Ba2 O6 Sr1 W1(010) slab (C2/m, #12), 9.0 Å film / HSE06 hybrid DFT / calculated band gap 3.64 eV
Bi1 Ca2 O6 Pd1 (P2_1/c, #14) / r2SCAN meta-GGA / DOS at EF 0.23 per eV per atom
Cd4 Mn1 S4 Se1 (I-4, #82), spins ferromagnetic / DFT (PBEsol) / Debye temperature ΘD from the average sound velocity 215.3 K
As2 O7 V1 (P2_1, #4) / HSE06 hybrid DFT / magnitude of the largest V magnetic moment within atomic spheres 0.80 Bohr magnetons
Cr1 Sb1 Zr1 (Pnma, #62) / HISS / mean atomic volume 20.3 A^3/atom
Al4 C3 O3 Sc2 (P-6m2, #187) / r2SCAN+rVV10 / net magnetic moment μ 0.00 Bohr magnetons per atom
As1 Ca1 O6 V1 (P-31c, #163), point defect Vac_O / r2SCAN with HSE06 band edges (remark: further charges may be stable; By its imaginary polar vibration the perfect crystal would distort at 0 K, and these numbers are for the undistorted form) / number of unpaired electrons in the +2 charge state 0.00 / number of unpaired electrons in the +1 charge state 1
As1 Ca1 Cd1 Sb1 Sr1 (Cmc2_1, #36), +1% uniaxial strain along [100] / HSE06 hybrid DFT / calculated direct band gap 1.207 eV / strain energy per atom 0.699 meV atom⁻¹ / uniaxial tensile stress (negative in compression) 0.755 GPa
Sc2CrVO6 (R3) / PBEsol+U / C11 329 GPa / C12 174 GPa / C13 137 GPa / C33 263 GPa / C44 63.6 GPa / C14 -1.9 GPa
F6 Fr2 Pb1 (P-3m1, #164) / r2SCAN shifted to the HSE06 gap / n(0) 1.58 / high-frequency dielectric constant ε∞ 2.50 / n(589 nm) 1.60 / long-wavelength Δn 0.017 / refractive-index anisotropy at 589 nm 0.017 / Abbe number 52
La2 Pd3 Sn2 (C2/m, #12) / r2SCAN meta-GGA / calculated band gap 0.00 eV
Ir1 O6 Sc1 Sr1 (P312, #149) / r2SCAN meta-GGA / Curie point Tc 147 K / mean-field transition temperature TMF 200 K / paramagnetic Curie–Weiss temperature 200 K / magnon band width 92 meV